{"compound": "MgMnCrO4", "space_group": "C2/c", "system": "element: Mg", "method": "r²SCAN+U", "hull distance of the fully Mg-depleted structure [meV/atom]": 169}